Computed values

DFT-r2SCAN run on UFeAs [C2/m] finished: EFG Vzz (Fe) = 11.0 ×10²¹ V/m², asymmetry parameter η of the Fe EFG tensor = 0.12, EFG Vzz (As) = -3.33 ×10²¹ V/m², asymmetry parameter η of the As EFG tensor = 0.39, size of the As NMR quadrupolar coupling CQ = 25.1 MHz, highest nuclear quadrupole resonance frequency of arsenic = 12.9 MHz
DFT-r2SCAN run on AlIn₃Pt₁₂ [P4/mmm, no. 123] finished: EFG Vzz (Al) = -0.38 ×10²¹ V/m², asymmetry parameter η of the Al EFG tensor = 0.00, size of the Al NMR quadrupolar coupling CQ = 1.34 MHz, highest nuclear quadrupole resonance frequency of aluminum = 0.402 MHz
r2SCAN+rVV10 run on KSe₄SiY [P2₁, no. 4] finished: EFG Vzz (K) = 0.85 ×10²¹ V/m², asymmetry parameter η of the K EFG tensor = 0.39, size of the K NMR quadrupolar coupling CQ = 1.24 MHz, highest nuclear quadrupole resonance frequency of potassium = 0.637 MHz, EFG Vzz (Y) = -3.38 ×10²¹ V/m², asymmetry parameter η of the Y EFG tensor = 0.91
DFT-r2SCAN run on Ag₂Ba₅Ga [I4/mcm, no. 140] finished: EFG Vzz (Ag) = 5.57 ×10²¹ V/m², asymmetry parameter η of the Ag EFG tensor = 0.98, EFG Vzz (Ga) = 1.38 ×10²¹ V/m², asymmetry parameter η of the Ga EFG tensor = 0.00, size of the Ga NMR quadrupolar coupling CQ = 5.72 MHz, highest nuclear quadrupole resonance frequency of gallium = 2.86 MHz
r2SCAN+rVV10 run on cesium calcium bromide [I4/mcm, no. 140] finished: EFG Vzz (Cs) = -2.39 ×10²¹ V/m², asymmetry parameter η of the Cs EFG tensor = 0.00, size of the Cs NMR quadrupolar coupling CQ = 0.198 MHz, highest nuclear quadrupole resonance frequency of cesium = 0.042 MHz, EFG Vzz (Ca) = 0.30 ×10²¹ V/m², asymmetry parameter η of the Ca EFG tensor = 0.00
r2SCAN+U run on CrO₈V₃Zn₂ [R3̄, no. 148] finished: EFG Vzz (Zn) = 1.10 ×10²¹ V/m², asymmetry parameter η of the Zn EFG tensor = 0.00, size of the Zn NMR quadrupolar coupling CQ = 3.26 MHz, highest nuclear quadrupole resonance frequency of zinc = 0.978 MHz, EFG Vzz (Cr) = 0.094 ×10²¹ V/m², asymmetry parameter η of the Cr EFG tensor = 0.00
DFT-r2SCAN run on FePt₃ [C2/m, no. 12] finished: EFG Vzz (Fe) = 3.74 ×10²¹ V/m², asymmetry parameter η of the Fe EFG tensor = 0.67
r2SCAN+U+rVV10 run on Rb2CuBr2Cl2 [Cmce] finished: EFG Vzz (Rb) = 0.45 ×10²¹ V/m², asymmetry parameter η of the Rb EFG tensor = 0.02, size of the Rb NMR quadrupolar coupling CQ = 1.45 MHz, highest nuclear quadrupole resonance frequency of rubidium = 0.727 MHz, EFG Vzz (Cu) = -11.3 ×10²¹ V/m², asymmetry parameter η of the Cu EFG tensor = 0.02
DFT-r2SCAN run on ScMgZrZn [P4mm] finished: EFG Vzz (Sc) = -0.60 ×10²¹ V/m², asymmetry parameter η of the Sc EFG tensor = 0.00, size of the Sc NMR quadrupolar coupling CQ = 3.21 MHz, highest nuclear quadrupole resonance frequency of scandium = 0.688 MHz, EFG Vzz (Mg) = 0.04 ×10²¹ V/m², asymmetry parameter η of the Mg EFG tensor = 0.00
r2SCAN+U run on Cl₆KMgPu [P3̄1c, no. 163] finished: EFG Vzz (K) = -0.36 ×10²¹ V/m², asymmetry parameter η of the K EFG tensor = 0.24, size of the K NMR quadrupolar coupling CQ = 0.525 MHz, highest nuclear quadrupole resonance frequency of potassium = 0.265 MHz, EFG Vzz (Mg) = -0.064 ×10²¹ V/m², asymmetry parameter η of the Mg EFG tensor = 0.45
DFT-r2SCAN run on In₃MgSr₃ [C2/m, no. 12] finished: EFG Vzz (Mg) = 0.63 ×10²¹ V/m², asymmetry parameter η of the Mg EFG tensor = 0.67, size of the Mg NMR quadrupolar coupling CQ = 3.05 MHz, highest nuclear quadrupole resonance frequency of magnesium = 0.852 MHz
DFT-r2SCAN run on AgCrIO₆ [P3̄1c, no. 163] finished: EFG Vzz (Ag) = -4.27 ×10²¹ V/m², asymmetry parameter η of the Ag EFG tensor = 0.58, EFG Vzz (Cr) = -2.74 ×10²¹ V/m², asymmetry parameter η of the Cr EFG tensor = 0.35, size of the Cr NMR quadrupolar coupling CQ = 9.95 MHz, highest nuclear quadrupole resonance frequency of chromium = 5.07 MHz
DFT-r2SCAN run on AgZnZr₂ [P4mm, no. 99] finished: EFG Vzz (Ag) = -3.85 ×10²¹ V/m², asymmetry parameter η of the Ag EFG tensor = 0.00, EFG Vzz (Zn) = -1.39 ×10²¹ V/m², asymmetry parameter η of the Zn EFG tensor = 0.00, size of the Zn NMR quadrupolar coupling CQ = 4.10 MHz, highest nuclear quadrupole resonance frequency of zinc = 1.23 MHz
DFT-r2SCAN run on Y2Pt5Cu2Ga [P4/mbm] finished: EFG Vzz (Ga) = -0.41 ×10²¹ V/m², asymmetry parameter η of the Ga EFG tensor = 0.00, size of the Ga NMR quadrupolar coupling CQ = 1.69 MHz, highest nuclear quadrupole resonance frequency of gallium = 0.847 MHz
DFT-r2SCAN run on Mg3Pd2Au [P4/mmm] finished: EFG Vzz (Pd) = 1.55 ×10²¹ V/m², asymmetry parameter η of the Pd EFG tensor = 0.00, size of the Pd NMR quadrupolar coupling CQ = 24.8 MHz, highest nuclear quadrupole resonance frequency of palladium = 7.43 MHz
DFT-r2SCAN run on GeNi₅ [Cmmm, no. 65] finished: EFG Vzz (Ge) = 0.23 ×10²¹ V/m², asymmetry parameter η of the Ge EFG tensor = 0.72, size of the Ge NMR quadrupolar coupling CQ = 1.11 MHz, highest nuclear quadrupole resonance frequency of germanium = 0.177 MHz
DFT-r2SCAN run on GeMn₂Rh₂SiTi₂ [P4̄m2, no. 115] finished: EFG Vzz (Ge) = 0.165 ×10²¹ V/m², asymmetry parameter η of the Ge EFG tensor = 0.00, size of the Ge NMR quadrupolar coupling CQ = 0.781 MHz, highest nuclear quadrupole resonance frequency of germanium = 0.130 MHz, EFG Vzz (Si) = -0.038 ×10²¹ V/m², asymmetry parameter η of the Si EFG tensor = 0.00
DFT-r2SCAN run on Bi₂FePdZr₂ [I4̄2d, no. 122] finished: EFG Vzz (Bi) = -8.25 ×10²¹ V/m², asymmetry parameter η of the Bi EFG tensor = 0.86, size of the Bi NMR quadrupolar coupling CQ = 84.2 MHz, highest nuclear quadrupole resonance frequency of bismuth = 13.2 MHz
DFT-r2SCAN run on HfTi₅ [Immm, no. 71] finished: EFG Vzz (Hf) = -2.60 ×10²¹ V/m², asymmetry parameter η of the Hf EFG tensor = 0.38, size of the Hf NMR quadrupolar coupling CQ = 212 MHz, highest nuclear quadrupole resonance frequency of hafnium = 44.8 MHz
DFT-r2SCAN run on Ba₂Cu₁₂Zn₅ [R3̄m, no. 166] finished: EFG Vzz (Ba) = 13.3 ×10²¹ V/m², asymmetry parameter η of the Ba EFG tensor = 0.00, size of the Ba NMR quadrupolar coupling CQ = 75.8 MHz, highest nuclear quadrupole resonance frequency of barium = 37.9 MHz
r2SCAN+rVV10 run on Cl₂La₂Si [P3̄m1, no. 164] finished: EFG Vzz (La) = 4.78 ×10²¹ V/m², asymmetry parameter η of the La EFG tensor = 0.00, size of the La NMR quadrupolar coupling CQ = 23.8 MHz, highest nuclear quadrupole resonance frequency of lanthanum = 5.10 MHz, EFG Vzz (Si) = -0.45 ×10²¹ V/m², asymmetry parameter η of the Si EFG tensor = 0.00
DFT-r2SCAN run on Pt₇Si₂Zr [I4/mmm, no. 139] finished: EFG Vzz (Zr) = -0.69 ×10²¹ V/m², asymmetry parameter η of the Zr EFG tensor = 0.00, size of the Zr NMR quadrupolar coupling CQ = 2.95 MHz, highest nuclear quadrupole resonance frequency of zirconium = 0.884 MHz, asymmetry parameter η of the Si EFG tensor = 0.00
DFT-r2SCAN run on CaCs₃F₉Sr₂ [P3̄m1, no. 164] finished: EFG Vzz (Sr) = -0.30 ×10²¹ V/m², asymmetry parameter η of the Sr EFG tensor = 0.00, size of the Sr NMR quadrupolar coupling CQ = 2.19 MHz, highest nuclear quadrupole resonance frequency of strontium = 0.365 MHz, EFG Vzz (Ca) = 0.195 ×10²¹ V/m², asymmetry parameter η of the Ca EFG tensor = 0.00
DFT-r2SCAN run on Ga₄Ir₂MgRu [R3̄m, no. 166] finished: EFG Vzz (Mg) = 0.25 ×10²¹ V/m², asymmetry parameter η of the Mg EFG tensor = 0.00, size of the Mg NMR quadrupolar coupling CQ = 1.19 MHz, highest nuclear quadrupole resonance frequency of magnesium = 0.357 MHz, EFG Vzz (Ru) = -1.17 ×10²¹ V/m², asymmetry parameter η of the Ru EFG tensor = 0.00